DFT results

AcCrO3 [Pm-3m]
functional: r²SCAN+rVV10
volume of the conventional unit cell (Z = 1): 60.35 Å³
volume per atom: 12.07 Å³

orthorhombic N4Sc2SeSi2 [Amm2]
functional: r²SCAN+rVV10
cell volume V: 487.4 Å³
number of formula units Z: 4

cubic GdIn [Pm-3m]
functional: DFT-PBEsol
volume of the unit cell (2 atoms): 52.49 Å³
volume per atom: 26.25 Å³

ReSb7As24Te48 [Cm]
functional: r²SCAN+rVV10
cell volume (Z = 2): 4960 Å³